Formula  Space group  Functional  Result
Pd12Cu6Sb  R-3  DFT (r2SCAN)  density of states at the Fermi level 0.59 per eV per atom
GeO  Pca21  r2SCAN with spin–orbit coupling  spin splitting ΔEVB 0.00 meV; conduction-band spin splitting 2 meV